DFT results

| compound | space group | method | plasma frequency [eV] | rms Fermi velocity [×10⁵ m/s] | resistivity times mean free path [×10⁻¹⁶ Ω m²] | lowest plasma frequency [eV] | highest plasma frequency [eV] | resistivity times mean free path along best axis [×10⁻¹⁶ Ω m²] |
|---|---|---|---|---|---|---|---|---|
| TaNb2S6 | C2/m | r2SCAN+rVV10 | 2.80 | 3.87 | 25.9 | 0.97 | 3.89 | 13.9 |